Task: estimate the r2SCAN+rVV10 result for La2Zr2O7(110) [Fd-3m] on top of Rh(110) [Fm-3m] (remark: an idealized interface; this method failed its lab check).
Answer: reciprocal of the frozen-ion interface capacitance per unit area 3.8 m²/F and clamped-ion EOT penalty 1.3 Å

Q: What does optB88-vdW give for chromium vanadium telluride (CrVTe4) in Pnma, orthorhombic?
A: The E_f is -0.2 eV/atom.

Q: What does r2SCAN+rVV10 give for C16H18OS in P-1?
A: The convex hull distance ΔE_hull is 151 meV/atom, the atomization energy per atom is 4.84 eV/atom and the ρ_calc is 1.37 g/cc.

Q: What does evGW0 give for wurtsalt ZnZrN2?
A: The calculated band gap E_g is 3.3 eV.

Q: What does DFT-r2SCAN give for Ca2MgPd5Zn2 in P4/mbm?
A: The reflectance at a wavelength of 450 nm is 57 %, the reflectance at a wavelength of 550 nm is 54 %, the reflectance at a wavelength of 633 nm is 63 % and the reflectance at a wavelength of 650 nm is 64 %.

Task: estimate the Boltzmann equation in r2SCAN result for hafnium molybdenum oxide (HfMoO4) in C2/m, monoclinic (temperature: 600).
Answer: average phonon broadening relative to mode frequency at 600 K from the BTE with the r2SCAN functional 4.40 % and fractional contribution of intermode tunnelling to κ_ph at T = 600 K from the phonon Boltzmann equation in r2SCAN 17.00 %

Task: estimate the r2SCAN with HSE06 band edges result for O_i in barylite-1O (BaBe2Si2O7).
Answer: zero-phonon line for electron capture in charge state -1 4.13 eV, E_rel (e⁻ capture at q = -1) 2.55 eV, average phonon energy ⟨ħω⟩ for electron trapping at a defect of charge -1 73 meV, lower-bound estimate of the Huang–Rhys parameter S for electron trapping in charge state -1 34.8, classical nonradiative multiphonon (NMP) barrier for electron capture in charge state -1 0.24 eV and emission maximum assuming radiative electron capture by a center of charge -1 1.57 eV

Q: What does DFT-r2SCAN give for intermetallic TaRuRhGa in F-43m, cubic?
A: The ρ_calc is 12.82 g/cc, the nearest-neighbor distance averaged over all atoms is 2.674 Å, the lattice parameter along the a axis is 6.175 Å and the mean Ta-site bond distance (CN = 8) is 2.674 Å.